Calculated properties

Crystal & Symmetry & Functional & Zero-frequency electronic refractive index & High-frequency relative permittivity & Refractive index n (λ = 589 nm) & Optical anisotropy Δn in the long-wavelength limit & Birefringence at 589 nm & Direct optical absorption onset E$_{onset}$ at 1 μm⁻¹ [eV] \\
\hline
CsNdMgTe3 & Cmcm & r²SCAN+rVV10 shifted to the HSE06 gap & 2.42 & 5.87 & 2.70 & 0.139 & 0.300 & 2.41 \\